| compound | symmetry | functional | remark | κL,max/κL,min (r2SCAN+vdW, 300 K) | κ_lat along the lowest-conductivity axis (T = 300 K, BTE, r²SCAN) [W/m-K] | BTE-calculated mean phonon thermal conductivity κph at 300 K using the r²SCAN functional [W/m-K] |
|---|---|---|---|---|---|---|
| monoclinic NiPSe₃ | No. 12 | Boltzmann equation in r²SCAN+rVV10 | without scattering by spins | 7.3 | 1.53 | 7.70 |
| orthorhombic CrSCl | No. 59 | Boltzmann equation in r²SCAN+rVV10 | without scattering by spins | 23.2 | 1.40 | 15.67 |